## Cu2MnSiSe4 (space group Pmn21)
r2SCAN meta-GGA results
V$_{zz}$ at the Cu nucleus: -1.49 ×10²¹ V/m²
quadrupole asymmetry parameter for copper: 0.83
magnitude of the Cu quadrupole coupling constant: 7.91 MHz
Cu NQR frequency ν$_{NQR}$ (highest line): 4.39 MHz
V$_{zz}$ at the Mn nucleus: 1.60 ×10²¹ V/m²
quadrupole asymmetry parameter for manganese: 0.06

## GaTa$_5$B$_2$ (space group I4/mcm, No. 140)
r2SCAN meta-GGA results
stiffness coefficient c$_{11}$: 461 GPa
stiffness coefficient c$_{12}$: 121 GPa
stiffness coefficient c$_{13}$: 144 GPa
stiffness coefficient c$_{33}$: 390 GPa
stiffness coefficient c$_{44}$: 168 GPa
stiffness coefficient c$_{66}$: 148 GPa